{"formula": "LaMnGa3", "sg": "I-4m2", "xc": "DFT (r2SCAN)", "imaginary part of the interband dielectric function at 3 eV": 16, "imaginary part of the interband dielectric function at 5 eV": 9.0}
{"formula": "Ag2HgGeTeS3", "sg": "Cm", "xc": "r²SCAN+rVV10", "zz component of the Te electric-field-gradient tensor in its principal axis system [×10²¹ V/m²]": -50.7, "quadrupole asymmetry parameter for tellurium": 0.64}
{"formula": "Y6AlSb2", "sg": "P-62m", "case": "neutral vacancy on the Y sublattice (11-fold site), supercell size: 27 atoms, reference: pure elements", "xc": "DFT (PBEsol)", "formation energy [eV]": 1.8}
{"formula": "CuSe2/β-Ga2O3(100) metal-semiconductor junction", "xc": "DFT (r2SCAN)", "interface energy [J/m2]": 0.85}
{"formula": "C20H20Cu5N6O14", "sg": "P-1", "xc": "r²SCAN+rVV10", "Pugh's ratio B/G": 1.95, "speed of sound (longitudinal) [km/s]": 3.93, "shear-wave speed c_s [km/s]": 2.17, "average sound velocity [km/s]": 2.42, "θ_D [K]": 340, "minimum phonon thermal conductivity [W/(m K)]": 1.0}
{"formula": "Ga2Sn2O3", "sg": "P-3", "xc": "r²SCAN+rVV10", "remark": "the magnetic order is undecided", "maximum local moment m_max [Bohr magnetons]": 0.16, "magnetization [T]": 0.01, "magnitude of the spin polarization at the Fermi level [%]": 2}
{"formula": "Hf3Ni2CuAl3", "sg": "P-62m", "xc": "DFT (r2SCAN)", "⟨ε_2^inter⟩ (800–2500 nm)": 36}
{"formula": "amorphous LaSmO3 on GaN", "xc": "r²SCAN with hybrid band edges", "remark": "a learned potential made the glass; this method failed a lab check: barrier for electrons; 4f levels left out", "conduction-band offset ΔE_c (LaSmO3 minus GaN) [eV]": 1.788}
{"formula": "As4Te3", "sg": "R-3m", "xc": "r²SCAN+rVV10", "CIELAB lightness L*": 91, "redness (a*)": -1, "b* (CIELAB color)": -1, "CIELAB chroma": 2}
{"formula": "Zn3In2Se6", "sg": "R3", "case": "evaluated at temperature T = 300 K", "xc": "r²SCAN+rVV10", "50% thermal conductivity accumulation frequency [cm⁻¹]": 30, "90% thermal conductivity accumulation frequency [cm⁻¹]": 59}
{"formula": "BaYAgSe3", "sg": "Cmcm", "xc": "r²SCANh", "calculated energy band gap [eV]": 2.2}
{"formula": "Sr2Au4In3Bi", "sg": "P-4m2", "xc": "DFT (r2SCAN)", "number of 5d electrons per gold atom in filled states": 9.7, "normalized first moment of the occupied Au 5d projected density of states about E_F [eV]": -4.75, "number of 5s electrons per indium atom in filled states": 1.5, "normalized first moment of the occupied In 5s projected density of states about E_F [eV]": -5.55, "number of 5p electrons per indium atom in filled states": 2.5, "normalized first moment of the occupied In 5p projected density of states about E_F [eV]": -2.76}
{"formula": "Tm3B5O12", "sg": "Pmna", "case": "vacancy on the O sublattice, Wyckoff position 4h (0, 0.24, 0.93)", "xc": "r²SCAN with HSE06 band edges", "remark": "further charges may be stable", "zero-phonon transition energy for hole capture by the q = 0 defect [eV]": 4.26, "Franck–Condon shift for hole capture at charge 0 [eV]": 1.63, "mean phonon energy ħω for hole capture at q = 0 [meV]": 89, "Huang–Rhys factor (lower bound) for hole capture in the 0 charge state": 18.4, "crossing-point barrier for nonradiative multiphonon hole capture by the center in charge state 0 [eV]": 1.06, "peak emission energy E_em for hole capture at charge 0 (if radiative) [eV]": 2.63}
{"formula": "rhombohedral AlF3(10-14)/cubic Ge(110) interface", "xc": "r²SCAN+rVV10", "work of interfacial separation [J/m2]": 0.607, "shortest nearest-neighbor distance across the interface [Å]": 2.10, "interface dipole Δ [eV]": 2.15}
{"formula": "Pt2SeS3", "sg": "C2/m", "xc": "r²SCAN with spin–orbit coupling", "remark": "The undoped crystal's own electrons and holes change the coefficient by 10 μV/K or more up to 10¹⁹ per cm³ at 900 K, and the second set's often at heavier doping and lower temperature too. Those values, of which some even have their sign reversed, hang on the gap, and on giving electrons and holes the same relaxation time. r2SCAN usually makes a gap too narrow. HSE06 gives these bands a gap of 1.45 eV", "intrinsic carrier concentration at 600 K [per cm³]": 2.6e+16, "intrinsic carrier concentration at 900 K [per cm³]": 1.2e+18}
{"formula": "SrCu2Sn2", "sg": "I4/mmm", "xc": "DFT (r2SCAN)", "mean Sr Bader volume [Å³]": 19.9, "mean Cu Bader volume [Å³]": 18.0, "mean Sn Bader volume [Å³]": 28.3}
{"formula": "margarosanite (Ca2PbSi3O9)", "case": "evaluated at temperature T = 600 K", "xc": "DFT (r2SCAN)", "50% thermal conductivity accumulation frequency [cm⁻¹]": 43, "90% thermal conductivity accumulation frequency [cm⁻¹]": 371}
{"formula": "Y2ScIn", "sg": "P21/m", "xc": "DFT (r2SCAN)", "(ρλ)_max (worst transport axis) [×10⁻¹⁶ Ω m²]": 71.9}
{"formula": "BaSr2RuO6", "sg": "P2_1/c", "xc": "DFT (r2SCAN)", "mean Ba Bader volume [Å³]": 23.2, "mean Sr Bader volume [Å³]": 17.1, "mean Ru Bader volume [Å³]": 9.4, "mean O Bader volume [Å³]": 14.7}
{"formula": "Nb4Se3S5", "sg": "Cm", "xc": "rVV10", "bulk elastic modulus [GPa]": 44}
{"formula": "cuprous selenide", "sg": "C2/m", "xc": "r²SCAN+rVV10", "number of 3d electrons per copper atom in filled states": 9.8, "normalized first moment of the occupied Cu 3d projected density of states about E_F [eV]": -2.97, "number of 4p electrons per selenium atom in filled states": 4.7, "normalized first moment of the occupied Se 4p projected density of states about E_F [eV]": -4.06}
{"formula": "C6H2B2Cl2O4", "sg": "P-1", "case": "under 4 GPa pressure", "xc": "rVV10", "electron band mass [m_0]": 1.28}
{"formula": "MnCoRhSn", "sg": "Pmmm", "xc": "hybrid DFT (HSE06)", "remark": "doubtful: it relaxed to a cell whose proportions differ from the given one's by over 8%", "bulk elastic modulus [GPa]": 133}
{"formula": "Ca6Pd2Ag", "sg": "Immm", "xc": "DFT (r2SCAN)", "Pd–Pd nearest-neighbor distance [Å]": 2.78, "minimum Ca–Pd interatomic distance [Å]": 2.88, "minimum Pd–Ag interatomic distance [Å]": 3.06, "minimum Ca–Ag interatomic distance [Å]": 3.27}
{"formula": "Ni2Cu7Zn3", "sg": "I4/mmm", "xc": "DFT (r2SCAN)", "mean Ni Bader volume [Å³]": 11.9, "mean Cu Bader volume [Å³]": 11.7, "mean Zn Bader volume [Å³]": 11.4}
{"formula": "ordered SiS0.5Se1.5", "sg": "Cm", "case": "As-for-Se substitution (site 3 of 3), site fraction 1/18", "xc": "DFT (LDA)", "remark": "doubtful", "calculated maximum gap around the Fermi energy [eV]": 1.275}
{"formula": "Ba3Ag2S4", "sg": "C2/m", "xc": "PBEsol, with HSE06's band energies", "ambipolar mobility [cm2/V·s]": 13.7}
{"formula": "ordered NaGaSTe0.5Se0.5", "sg": "Pm", "xc": "DFT (PBEsol)", "volume per atom [A^3/atom]": 27}
{"formula": "AlTi4S8", "sg": "F-43m", "xc": "DFT (r2SCAN)", "Al 3p PDOS at E_F (states/eV/Al atom)": 0.026, "Ti 3d PDOS at E_F (states/eV/Ti atom)": 0.50, "S 3p PDOS at E_F (states/eV/S atom)": 0.036}
{"formula": "ordered CuInTe0.5S1.5", "sg": "C2", "xc": "DFT (r2SCAN)", "largest longitudinal component of the piezoelectric stress tensor in any direction [C/m2]": 0.22, "maximum d_33 over all directions [pC/N]": 2.9, "largest shear piezoelectric modulus d [pC/N]": 5.9, "magnitude of the hydrostatic piezoelectric coefficient d_h [pC/N]": 0.6, "highest longitudinal piezoelectric coefficient g [mV m/N]": 24.9, "largest squared thickness coupling factor [%]": 0.4}
{"formula": "C18H15Cl6NO5", "sg": "P1", "xc": "r²SCAN+rVV10", "formation energy per atom [eV/atom]": -0.3}
{"formula": "Ti2Rh3Pt3", "sg": "Pmmm", "xc": "DFT (r2SCAN)", "volume per atom [A^3/atom]": 14}